| Crystal | Space group | Functional | αa (300 K) [ppm/K] | Axial thermal expansivity (1/b)(db/dT) at 300 K [ppm/K] | c-axis CTE at 300 K [ppm/K] |
|---|---|---|---|---|---|
| delafossite copper scandium oxide | R-3m, #166 | r²SCAN | 6.2 | 6.2 | -0.8 |
| monoclinic ScY7O12 | C2/c, #15 | r²SCAN | 6.7 | 6.7 | 7.1 |
| rhombohedral AlZnPSe | R3m, #160 | r²SCAN | 5.5 | 5.5 | 6.1 |
| tetragonal GaZr2 | I4/mcm, #140 | r²SCAN | 6.3 | 6.3 | 15.2 |